Computed values

r2SCAN meta-GGA predicts that SrMgGe2O6 (C2/c) has a second-order elastic constant C46 of 0.7 GPa.
r2SCAN meta-GGA predicts that Ti6FeS2 (P-62m, #189) has a second-order elastic constant C11 of 253 GPa, a second-order elastic constant C12 of 94.2 GPa, a second-order elastic constant C13 of 99.9 GPa, a second-order elastic constant C33 of 225 GPa and a second-order elastic constant C44 of 99.8 GPa.